Calculations on Ag<sub>2</sub>GaInY<sub>4</sub> (space group R-3m) with DFT (PBEsol) yield a volume per atom of 23.5 Å^3/atom.